Calculated properties

tetragonal BBaIr<sub>2</sub>P (I4mm), Ga substituting for B (Ga<sub>B</sub>), 1 in 5 by DFT-LDA (remark: doubtful: it includes the strain energy of another functional's geometry) -> substitution energy -0.28 eV
B20 RuSi, Cd substituting for Si (Cd<sub>Si</sub>), 1 in 16 by LAK (remark: doubtful: it includes the strain energy of another functional's geometry) -> substitution energy 3.23 eV